Simulation summary

Na3SbO3 in I-43m, cubic, carbon at the oxygen position, in the growth that favours it most by r²SCAN with HSE06 band edges -> formation energy E_f of the defect with charge +2 for a Fermi level at the top of the valence band 1.39 eV, formation energy E_f of the defect with charge +1 for a Fermi level at the top of the valence band 2.27 eV, formation energy E_f of the defect with charge 0 for a Fermi level at the top of the valence band 4.36 eV, formation energy E_f of the defect with charge -1 for a Fermi level at the top of the valence band 7.39 eV
Cd3Se2S in Cc, interstitial S, in the growth that favours it most by r²SCAN+rVV10 with HSE06 band edges -> formation energy E_f of the defect with charge +2 for a Fermi level at the top of the valence band 1.44 eV, formation energy E_f of the defect with charge +1 for a Fermi level at the top of the valence band 1.30 eV, formation energy E_f of the defect with charge 0 for a Fermi level at the top of the valence band 1.70 eV, formation energy E_f of the defect with charge -1 for a Fermi level at the top of the valence band 4.29 eV, formation energy E_f of the defect with charge -2 for a Fermi level at the top of the valence band 6.06 eV
Zn4B6O13 in I-43m, F on O's site, site 24g at 0.14 0.14 0.42, in the growth that favours it most by r²SCAN with HSE06 band edges -> formation energy E_f of the defect with charge +1 for a Fermi level at the top of the valence band -2.69 eV, formation energy E_f of the defect with charge -1 for a Fermi level at the top of the valence band 7.30 eV